[HSE06] MgIn2SnAs4 [C2]: calculated band gap = 0.77 eV
[r2SCAN+rVV10] C12H13NO8 [P-1]: average volume of carbon atoms by Bader partitioning = 8.2 Å^3, average volume of hydrogen atoms by Bader partitioning = 4.6 Å^3, average volume of oxygen atoms by Bader partitioning = 16.9 Å^3, average volume of nitrogen atoms by Bader partitioning = 11.8 Å^3
[r2SCAN] ScNiRhAu intermetallic [Pmmm, no. 47]: Au 5d electron count per atom (filled states) = 9.5, Au 5d-band center vs. EF (occupied states) = -5.21 eV
[r2SCAN+rVV10] a-Sb₀.₀₆Se₀.₉₄ (remark: a learned potential made the glass; this method failed its lab check; its conductivities tend to be low): κAF at 600 K = 0.136 W/m-K
[r2SCAN] Ti6SnGeN2 [Amm2], 1 + 1 superlattice: average distance from Sn to its 8 nearest neighbors = 2.814 angstrom
[r2SCAN+rVV10] AsIF₃ [Pc, no. 7]: real dielectric function ε1(633 nm) = 0.19, imaginary part of the dielectric constant at a wavelength of 633 nm = 1.6
[PET-OMat-S (machine-learned potential)] V6Mo3MnCr2 [Cmmm], -1.2% uniaxial strain along [010]: wavenumber of the lowest-lying optical phonon at the Brillouin zone centre (negative if imaginary) = 148.1 1/cm
[r2SCAN] Ca3Au9Zn2 [Immm]: average interband ε₂ between 800 and 2500 nm = 36
[r2SCAN] NiPS [P2₁/c, no. 14]: plasma energy = 3.05 eV, rms electron group velocity at EF = 3.55 ×10⁵ m/s, ρ0 × λ = 20.1 ×10⁻¹⁶ Ω m², smallest principal plasma frequency = 1.52 eV, maximum plasma frequency = 3.97 eV, figure of merit ρλ along the optimal transport axis = 12.2 ×10⁻¹⁶ Ω m²
[r2SCAN] boron subarsenide [R-3m, no. 166]: vibrational free energy F_vib at T = 50 K = 121 meV/atom, vibrational free energy F_vib at T = 100 K = 121 meV/atom, vibrational free energy F_vib at T = 200 K = 118 meV/atom, vibrational free energy F_vib at T = 298 K = 112 meV/atom, vibrational free energy F_vib at T = 600 K = 69 meV/atom, vibrational free energy F_vib at T = 1000 K = -35 meV/atom
[r2SCAN] PdNi intermetallic [Cmcm, no. 63], spins alternating (100) planes: density of states within about 0.4 eV of the Fermi energy = 1.471 states/eV per atom, maximum atom-resolved spin moment = 0.861 μ_B, ΔE relative to the ferromagnetic (FM) start = 41.24 meV per Ni atom
[r2SCAN] NiSiTe [R-3m, no. 166]: formation enthalpy = -0.26 eV per atom